formula; symmetry; method; abs(d33) [pC/N]
KSiAsTe; No. 29; r2SCAN, for one domain at 0 K; 1.7